Calculated properties

SnVTiC (P-3m1, #164)
functional: the Boltzmann equation for a metal (on r2SCAN's electron-phonon coupling, with PBEsol's spin-orbit correction)
electronic mean free path ℓ at T = 300 K from r²SCAN, with any spin–orbit coupling correction included: 7.0 nm
ρ_ph(300 K) from r2SCAN with any SOC correction: 22.79 micro-ohm cm
line resistivity at 8 nm linewidth and 300 K (square cross-section, r2SCAN with any spin-orbit coupling correction): 25.7 micro-ohm cm
electron momentum relaxation time at 300 K (Drude model): 13.7 fs
resistivity anisotropy ρ_max/ρ_min (r2SCAN, with any spin-orbit correction): 6.43
phonon-limited resistivity at 300 K along the most conductive direction (r2SCAN, with any spin-orbit correction): 16.38 micro-ohm cm

CrB-type VB (Cmcm)
functional: phonons alone in r2SCAN, at 300 K
electronic mean free path ℓ at T = 300 K from r²SCAN, with any spin–orbit coupling correction included: 14.7 nm
resistivity due to electron-phonon scattering at 300 K: 10.10 micro-ohm cm
observed: resistivity 35 μΩ cm (293 K)